According to DFT (r2SCAN), Ti4TaN4 (I4/m) has an E_hull of 40 meV per atom, a cohesion energy of 6.79 eV atom⁻¹, a total DOS at the Fermi energy of 0.40 per eV per atom, an unrenormalised electronic heat capacity coefficient of 8.37 mJ/(mol K²), a D_calc of 7.44 g cm⁻³ and a DFT+SOC formation energy of -1.696 eV atom⁻¹.
At the DFT (r2SCAN) level, InZnHo (No. 194) shows an E_hull of 0.0 meV per atom, a total DOS at the Fermi energy of 0.58 per eV per atom, an unrenormalised electronic heat capacity coefficient of 4.11 mJ/(mol K²) and a D_calc of 8.64 g cm⁻³.
At the DFT (r2SCAN) level, Sc8PtCu2 (C2/m) shows an E_hull of 16 meV per atom, a cohesion energy of 4.54 eV atom⁻¹, a total DOS at the Fermi energy of 0.50 per eV per atom, an unrenormalised electronic heat capacity coefficient of 13.1 mJ/(mol K²), a D_calc of 5.03 g cm⁻³ and a DFT+SOC formation energy of -0.381 eV atom⁻¹.
According to DFT (r2SCAN), SnCuRh2 (No. 123) has an E_hull of 100 meV per atom, a cohesion energy of 4.78 eV atom⁻¹, a total DOS at the Fermi energy of 0.49 per eV per atom, an unrenormalised electronic heat capacity coefficient of 4.60 mJ/(mol K²), a D_calc of 11 g cm⁻³ and a DFT+SOC formation energy of -0.265 eV atom⁻¹.